Task: estimate the HSE06 hybrid DFT result for a complex of a Sc-for-Hf substitution and a Ga-for-Hf substitution in HfZrO4 in Pc (atomically ordered alloy) (remark: Ga_Hf–Sc_Hf(-4) can rearrange into a lower defect; some electrons of Ga_Hf–Sc_Hf(-4) may be the host's own; the host may rearrange around Ga_Hf–Sc_Hf(-4); some electrons of Ga_Hf(-3) may be the host's own; the host may rearrange around Ga_Hf(-3)).
Answer: binding energy (positive if they attract) (Fermi level at the conduction band's bottom) -0.32 eV